r2SCAN meta-GGA predicts that PuSr$_{2}$KO$_{6}$ (P2$_{1}$/c) has an effective density of valence states at 300 K of 7.4e+19 per cm³, a distance to the next valence band of its spin of 0.03 eV and a distance to the valence top of the other spin of 0.11 eV.
r2SCAN meta-GGA predicts that CeGdO2S (P3m1) has an effective density of valence states at 300 K of 1.5e+21 per cm³, a distance to the next valence band of its spin of 2.91 eV and a distance to the valence top of the other spin of 2.55 eV.
r2SCAN+U gives Sm2Mo2O7 (I41/a) an effective density of valence states at 300 K of 1.8e+20 per cm³, a distance to the next valence band of its spin of 0.04 eV and a distance to the valence top of the other spin of 2.06 eV.
r2SCAN+rVV10 gives K$_{3}$Gd(C$_{2}$O$_{4}$)$_{3}$·3H$_{2}$O (P-1) an effective density of valence states at 300 K of 8.3e+20 per cm³, a distance to the next valence band of its spin of 0.00 eV and a distance to the valence top of the other spin of 0.00 eV.
r2SCAN+rVV10 predicts that CrLa$_{6}$Ge$_{2}$Se$_{14}$ (P1) has an effective density of valence states at 300 K of 2.1e+20 per cm³, a distance to the next valence band of its spin of 0.93 eV and a distance to the valence top of the other spin of 1.09 eV.
r2SCAN+U+rVV10 gives NaBiVCl6 (P-31c) an effective density of valence states at 300 K of 3.6e+20 per cm³, a distance to the next valence band of its spin of 0.00 eV and a distance to the valence top of the other spin of 1.93 eV.
r2SCAN meta-GGA gives PuY$_{3}$Cs$_{3}$O$_{8}$ (R-3m) an effective density of valence states at 300 K of 3.3e+20 per cm³, a distance to the next valence band of its spin of 0.01 eV and a distance to the valence top of the other spin of 1.74 eV.
r2SCAN+rVV10 gives OsOF5 (Pna21) an effective density of valence states at 300 K of 1.6e+21 per cm³, a distance to the next valence band of its spin of 0.00 eV and a distance to the valence top of the other spin of 2.03 eV.
r2SCAN+rVV10 gives Eu2SeAt2 (R-3m) an effective density of valence states at 300 K of 2.5e+20 per cm³, a distance to the next valence band of its spin of 0.00 eV and a distance to the valence top of the other spin of 2.16 eV.
r2SCAN+rVV10 predicts that NpAg$_{2}$SrBr$_{8}$ (P-1) has an effective density of valence states at 300 K of 2.9e+20 per cm³, a distance to the next valence band of its spin of 0.10 eV and a distance to the valence top of the other spin of 0.01 eV.
r2SCAN meta-GGA gives K2Na2Eu4Ta2O13 (C2/c) an effective density of valence states at 300 K of 7.9e+20 per cm³, a distance to the next valence band of its spin of 0.00 eV and a distance to the valence top of the other spin of 0.86 eV.
r2SCAN+U predicts that CaV2O4 (P1) has an effective density of valence states at 300 K of 1.9e+20 per cm³, a distance to the next valence band of its spin of 0.06 eV and a distance to the valence top of the other spin of 0.20 eV.